| Crystal | Space group | Case | Method | Remark | Computed band gap Eg [eV] |
|---|---|---|---|---|---|
| Lu4S4TeSe | C2/m | on the lattice of Y4S4TeSe | HSE06 | - | 2.73 |
| Ta3Ti3N4 | P4mm | - | HSE06 | - | 0.00 |
| C10H4F2O2Se | Pnma | - | r²SCAN+D3(BJ) | - | 3.31 |
| C19Cr2Fe3O19Sb2 | P-1 | -3% uniaxial strain along [010], other dimensions held | Hartree-Fock | - | 7.77 |
| CsAlGeO4 | Pna2_1 | - | HSE06 | - | 5.72 |
| K2CuAuI6 | I4/mmm | - | vdW-DF-C09 | doubtful: the gap is so narrow that the bands may be crossed or inverted | 0.04 |
| Mg2Sn9O13 | C2/m | - | HSE06 | - | 0.00 |
| CdAlPd2 | Fm-3m | - | HSE06 | - | 0.00 |
| SbGaO2Se | P4mm | +1.5% biaxial strain in the (001) plane, other dimensions held | HSE06 | - | 1.45 |
| Al5SiS4 | I4/m | - | WC | - | 0.00 |
| K4V2O5Se2 | C2/m | - | HSE06 | - | 2.25 |
| SrTiC | Cmme | - | r2SCAN | - | 0.00 |
| BaPb3Te4 | Cmmm | - | HSE06 | - | 1.53 |
| Ge2Sb2Te2S3 | P-3m1 | - | HSE06+D3 | without spin-orbit coupling | 0.19 |
| AlAg | Pmmn | - | HSE06 | - | 0.00 |
| Sc5Zn2Bi | I4/mcm | - | r2SCAN | - | 0.00 |